In3La2Te6Y (space group C2/m, #12) by hybrid DFT (HSE06) -> computed band gap 0.5 eV